{"formula": "stibnite Sb2S3", "sg": "Pnma", "xc": "r²SCANh", "bulk modulus [GPa]": 21, "experiment": "bulk modulus = 26.9 GPa"}
{"formula": "tetragonal Ba2YCu3O6", "sg": "P4/mmm, #123", "xc": "r²SCAN+U", "bulk modulus [GPa]": 107, "experiment": "bulk modulus = 125 GPa (tetragonal, high-pressure X-ray diffraction)"}
{"formula": "Zr2ZnIn", "sg": "I4/mmm, #139", "xc": "PET-OMat-S (machine-learned potential)", "bulk modulus [GPa]": 92}
{"formula": "Cs2NiW3O12", "sg": "R32", "xc": "r²SCAN+U", "bulk modulus [GPa]": 125}